Formula & Space group & System & Functional & Remark & Result \\
\hline
TaCo6Ti5 & Cmmm & - & PBEsol+DMFT & - & largest long-lived d-shell local moment in the paramagnetic state 0.553 μB; largest unscreened (instantaneous) d-shell local moment 1.624 μB; mass enhancement m*/m 1.760 \\
zircon-type EuCrO$_4$ (110) & - & 5.2 Å thick & PBEsol+SOC & - & magnetization M 1.16 Bohr magnetons per atom \\
TaCu2Zn3 & P4/mmm & neutral Zn-on-Ta antisite, 24-atom cell & HSE06 hybrid DFT & - & density of states within about 0.4 eV of the Fermi energy 0.282 states/eV per atom \\
BeCd$_2$Zn$_2$Te$_5$ & No. 160 & - & r2SCAN meta-GGA & - & computed band-gap energy 1.41 eV \\
KSe$_3$ & No. 5 & - & r2SCAN+rVV10 & - & electric field gradient (EFG) V$_{zz}$ at potassium nuclei -1.36 ×10²¹ V/m²; K quadrupolar asymmetry parameter η$_Q$ 0.50; K NQCC (absolute value) 1.99 MHz; highest K NQR frequency 1.03 MHz \\
ZrFe$_4$Al$_8$ & No. 139 & pressurized to 5 GPa & MACE-MPA-0 (machine-learned potential) & - & second-order elastic constant C$_{44}$ 73.50 GPa; ν$_H$ 0.252; longitudinal sound velocity v$_l$ (polycrystalline) 7.399 km s⁻¹; polycrystalline shear wave velocity 4.260 km s⁻¹; θ$_D$ from elastic constants 589.5 K \\
SnS & Cmc21 & holes & r2SCAN+SOC & - & absolute Seebeck coefficient S(T = 300 K) at doping level N = 1e+18 cm⁻³ 433 μV/K; absolute Seebeck coefficient S(T = 300 K) at doping level N = 1e+19 cm⁻³ 240 μV/K; absolute Seebeck coefficient S(T = 300 K) at doping level N = 1e+20 cm⁻³ 90 μV/K; absolute Seebeck coefficient S(T = 300 K) at doping level N = 1e+21 cm⁻³ 50 μV/K \\
AgMnSnSe$_4$ & No. 74 & 119Sn Mössbauer spectroscopy & r2SCAN meta-GGA & - & tin isomer shift referenced to SnO$_2$ or CaSnO$_3$ 1.56 mm/s; Sn quadrupole splitting 0.38 mm/s; electric field gradient (EFG) V$_{zz}$ at tin nuclei -4.42 ×10²¹ V/m²; Sn quadrupolar asymmetry parameter η$_Q$ 0.43 \\
cubic Mn$_3$B$_7$O$_{13}$Br & - & - & r2SCAN+U & - & valence-band separation E$_{v1}$ − E$_{v2}$ within the VBM spin channel 0.00 eV \\
beta-lithium orthotantalate & - & - & r2SCAN meta-GGA & - & C$_{44}$ 94.6 GPa; C$_{55}$ 96.2 GPa; C$_{66}$ 88.3 GPa; C$_{15}$ -10.6 GPa; C$_{25}$ -2.5 GPa; C$_{35}$ -15.9 GPa \\
Hf2PdZn & Fm-3m & - & DFT (PBEsol) & - & volume per atom 17.6 Å3/atom \\
LiBiF$_6$ (lithium hexafluorobismuthate) & No. 148 & - & r2SCAN meta-GGA & - & electric field gradient (EFG) V$_{zz}$ at lithium nuclei -0.017 ×10²¹ V/m²; Li quadrupolar asymmetry parameter η$_Q$ 0.00; Li NQCC (absolute value) 0.016 MHz; highest Li NQR frequency 0.008 MHz; electric field gradient (EFG) V$_{zz}$ at bismuth nuclei -1.49 ×10²¹ V/m²; Bi quadrupolar asymmetry parameter η$_Q$ 0.00 \\
wolframite-type scandium tantalate (11$\bar{1}$) & - & - & r2SCAN meta-GGA & - & specific surface energy 1.15 J/m^2 \\
KZnSb & No. 194 & - & r2SCAN+rVV10 & - & formation energy per atom -0.50 eV per atom \\
a-Si$_{0.09}$As$_{0.21}$Sb$_{0.4}$Se$_{0.3}$ & - & - & r2SCAN+rVV10 & a learned potential made the glass; its conductivities tend to be high & Cahill-Pohl minimum thermal conductivity at room temperature 0.31 W/mK; high-temperature k$_{min}$ from the Cahill model 0.31 W/mK; longitudinal acoustic (LA) sound velocity v$_{LA}$ 2.53 km s⁻¹; transverse elastic wave velocity 1.41 km s⁻¹ \\
Cd$_2$Zn$_4$S$_5$Te & No. 143 & lattice parameters set to Mg$_2$Zn$_4$S$_5$Te values & GW (G0W0@r2SCAN) & - & computed band-gap energy 2.97 eV \\